PBEsol run on CoNiCu (space group P3m1), 8 GPa finished: orbital moment of the most magnetic element = 0.062 μB
PBEsol run on γ-MnS (space group P63mc), at 2 GPa (remark: not the ground state) finished: orbital moment of the most magnetic element = 0.006 μB
LDA run on Fe2PtCoNi4 (space group P4/mmm) finished: orbital moment of the most magnetic element = 0.080 μB, Poisson's ratio (Hill average) = 0.300, longitudinal speed of sound in a polycrystal = 5.964 km/s, transverse speed of sound in a polycrystal = 3.187 km/s, elastic Debye temperature = 477.8 K